Q: What does PBE give for KBaNb2O6 [P4/mmm]?
A: The total magnetic moment per formula unit is 0.00 μB.

Task: estimate the PBE0 result for MnPS3 [C2/m] (remark: in its own antiferromagnetic order).
Answer: total magnetic moment per formula unit 0.00 μB

Task: estimate the r²SCAN result for NdYSbTe3 [Pmm2] (remark: 4f moments left out).
Answer: total magnetic moment per formula unit 0.00 μB

Q: What does HSE06 give for Li13Mn4(PO4)3P4 [I-42m]?
A: The total magnetic moment per formula unit is 0.00 μB.

Task: estimate the r²SCAN result for Ni3PtPd3Al [C2/c] (remark: doubtful; another spin order may be lower).
Answer: total magnetic moment per formula unit 2.70 μB

Task: estimate the r2SCANh result for Li2BeSi2Te2Se4 [Fdd2].
Answer: total magnetic moment per formula unit 0.00 μB

Q: What does r²SCAN give for Y10Pb4C3 [I4/mmm]?
A: The total magnetic moment per formula unit is 0.00 μB.

Q: What does r2SCAN+rVV10 give for CaNiSiH [Pnma]?
A: The total magnetic moment per formula unit is 0.00 μB.